Simulation summary

According to r2SCAN+rVV10, TlCuMn2Te3 (thallium copper manganese telluride) (space group Amm2) has an E_f of -0.31 eV atom⁻¹.
At the r2SCAN level, TiCu4Zn (space group F-43m) shows an E_f of -0.07 eV atom⁻¹.
At the r2SCAN+rVV10 level, Rb7Au3W2O8 (rubidium gold tungsten oxide) (space group P-3m1) shows an E_f of -1.67 eV atom⁻¹.
At the PET-OMAD-S (machine-learned potential) level, NbIr3 intermetallic (space group Pm-3m) shows an E_f of -0.60 eV atom⁻¹.